DFT results

Q: What does r2SCAN+rVV10 with HSE06 band edges give for Pm-3m SrHg(100) on I-4 ZnGa2Te4(100) (remark: this method failed a lab check: a barrier's change between two metals on one substrate)?
A: The electron Schottky barrier is 0.71 eV and the hole Schottky barrier is 0.83 eV.

Task: estimate the DFT (r2SCAN) result for tetragonal Rb2AuI (P4/mmm, tetragonal) (remark: without LO-TO splitting).
Answer: highest-frequency Γ mode without LO–TO splitting 92 cm⁻¹

Task: estimate the DFT (r2SCAN) result for hexagonal MoNi3Pd3 (P63/m, hexagonal).
Answer: Fermi-level DOS projected onto Mo 4d orbitals (per eV per Mo atom) 0.81, Fermi-level DOS projected onto Ni 3d orbitals (per eV per Ni atom) 0.48 and Fermi-level DOS projected onto Pd 4d orbitals (per eV per Pd atom) 0.38

Q: What does r2SCAN+rVV10 give for the monoclinic CuAl (001)/orthorhombic KNbO3 (010) interface?
A: The shortest distance across the interface is 1.75 Å and the interface dipole is -0.28 eV.

Q: What does DFT (r2SCAN) give for tetragonal Ag2Au9In (P4/mmm, tetragonal)?
A: The K0 is 136 GPa.

Task: estimate the DFT (r2SCAN) result for the (201) facet of monoclinic K2Na5 (C2/c, monoclinic).
Answer: hydrogen adsorption energy calculated with the r²SCAN functional -0.16 eV

Task: estimate the DFT (r2SCAN) result for Cu6ZnSi (P-6m2).
Answer: EFG Vzz (Zn) -0.66 ×10²¹ V/m², Zn quadrupolar asymmetry parameter ηQ 0.00, magnitude of the Zn quadrupole coupling constant 1.93 MHz, highest ν_NQR(Zn) 0.580 MHz, EFG Vzz (Si) -0.45 ×10²¹ V/m² and Si quadrupolar asymmetry parameter ηQ 0.00

Task: estimate the DFT (r2SCAN) result for Na3Pa2TaN6 (C2/m).
Answer: calculated smallest valence-to-conduction band separation at the same k-point 1.90 eV and calculated Eg (with SOC) 1.60 eV